Computed values

crystal  space group  theory  colour parameter L*  CIELAB a*  yellowness (b*)  C* value in CIELAB color space
Fe2Ge  P-62m  DFT (r2SCAN)  82  0.00  7  7